## YOBr (space group P4/nmm)
r2SCAN+D3 results
magnetic moment: 0.00 μB per formula unit